First-principles data

| compound | symmetry | functional | unit cell volume (Z = 4) [Å³] |
|---|---|---|---|
| rock-salt SnTe | Fm-3m | PBEsol+SOC | 248.9 |